Formula	Space group	Theory	Bulk modulus K [GPa]
tetragonal TiNb2Fe2Co2Zn	P-4m2, no. 115	DFT (r2SCAN)	168